Computed values

monolayer PdSe₂ on a Ru(10-11) electrode by r2SCAN+rVV10 (remark: the sheet didn't stay whole) => ideal work of separation (unrelaxed) 4.298 J/m^2, sheet-to-surface distance 1.744 angstrom, WF of the contact 5.092 eV, vacuum level with the sheet relative to that without it 0.174 eV